Calculated properties

With HSE06 + SOC, we obtain for hole carriers in CdGa₄Sb₄Se (space group No. 160) a Seebeck coefficient at 300 K and a carrier concentration of 1e+18 cm⁻³ of 312 μV/K, a Seebeck coefficient at 300 K and a carrier concentration of 1e+19 cm⁻³ of 132 μV/K and a Seebeck coefficient at 300 K and a carrier concentration of 1e+20 cm⁻³ of 46 μV/K.
With DFT (LDA), we obtain for barium chromate (BaCrO₄) (space group No. 88) a calculated electronic band gap of 2.7 eV. Experimentally, BaCrO4 (Pnma) has a band gap of 2.63 eV.
Calculations on Cmcm NbB(010) grown on Fm3̄m BaF₂(110) with r2SCAN+rVV10 yield a minimum interfacial distance of 2.11 Å and an interface dipole Δ of 3.05 eV.
Calculations on TiRh (space group P4/mmm) with DFT (r2SCAN) (remark: has imaginary modes) yield a most negative phonon frequency of -127 cm^-1 and an upper limit of the phonon spectrum of 322 cm^-1.
Calculations on the (100) facet of alpha-HoSF (d_slab = 5.6 Å) with DFT (PBEsol) yield a magnetization M of 1.3 Bohr magnetons per atom.
With DFT (r2SCAN), we obtain for CaY₂Cu₂Al₇ (space group No. 166) (remark: metallic, and in good metals electrons carry most of the heat) a Pugh's ratio B/G of 1.31, a longitudinal sound velocity of 6.64 km s⁻¹, a shear wave velocity of 4.08 km s⁻¹, an average sound speed v_avg of 4.51 km s⁻¹, a Debye temperature θD of 507 K and a minimum lattice thermal conductivity of 1.2 W/(m·K).
With r2SCAN+rVV10, we obtain for the (111) surface of rock-salt PbTe (space group Fm-3m) (ending in half a plane of Pb over Te) a vertical relaxation of surface lead (negative towards the centre of the slab) of -0.42 Å.
Calculations on Nb₃VS₁₀ (space group No. 6) with HSE06+D3(BJ) yield a calculated electronic band gap of 0.9 eV.
With DFT (PBEsol), we obtain for Cs₈AgAuBr₆ (space group No. 71) a ΔEf of -1.4 eV atom⁻¹.
Calculations on O vacancy in La2MoO6 (space group I41/acd) (site 16e at 0.24 0 0.25) with hybrid DFT (HSE06) (remark: further charges may be stable) yield a transition level ε(+2/+1) measured from the VBM of 3.34 eV and a transition level ε(+2/+1) measured down from the CBM of 0.66 eV.
With DFT (r2SCAN), we obtain for MgRu₂Si₂ (space group No. 139) a Ru 4d projected DOS at the Fermi level (states/eV per Ru atom) of 0.34 and a Si 3p projected DOS at the Fermi level (states/eV per Si atom) of 0.092.
Calculations on Ag₄CuCl₅ (space group No. 160) ((0001) biaxial strain, ε = +2.4%) with hybrid DFT (HSE06) yield an a of 4.222 Å, a cell length c of 51.29 Å, a density of 4.231 g/cc, a mean nearest-neighbour (NN) spacing of 2.545 Å, a d_min(Cl–first shell) of 2.354 Å and a longest center-to-vertex distance in the Cl coordination polyhedron of 2.616 Å.
Calculations on Nb₆RhPt (space group No. 200) with DFT (r2SCAN) yield an abs. cross section per particle volume (small sphere in water, 400–700 nm) of 9.3 μm²/μm³ and an abs. cross section per particle volume (small sphere in water, 700–1350 nm) of 2.8 μm²/μm³.
With DFT (r2SCAN), we obtain for LaBC (space group P212121) (remark: metallic, and in good metals electrons carry most of the heat) a Pugh's ratio B/G of 2.05, a longitudinal sound velocity of 5.40 km s⁻¹, a shear wave velocity of 2.94 km s⁻¹, an average sound speed v_avg of 3.28 km s⁻¹, a Debye temperature θD of 390 K and a minimum lattice thermal conductivity of 1.0 W/(m·K).
With r2SCAN+rVV10, we obtain for melt-quenched amorphous bismuth lead oxide (Bi₀.₆₆Pb₀.₃₄O₁.₃₃) (remark: a learned potential made the glass; the cells have voids) a harmonic lattice specific heat CV at 100 K of 0.129 kJ/(kg K), a harmonic lattice specific heat CV at 150 K of 0.164 kJ/(kg K), a harmonic lattice specific heat CV at 200 K of 0.189 kJ/(kg K), a harmonic lattice specific heat CV at 250 K of 0.206 kJ/(kg K), a harmonic lattice specific heat CV at 300 K of 0.217 kJ/(kg K) and a harmonic lattice specific heat CV at 400 K of 0.231 kJ/(kg K).
With r2SCAN+DMFT at 600 K with a fixed double counting, paramagnetic, with an assumed rate for phonons, we obtain for DyFe2Si2 (space group I4/mmm) a DMFT resistivity at 600 K of 101 micro-ohm cm.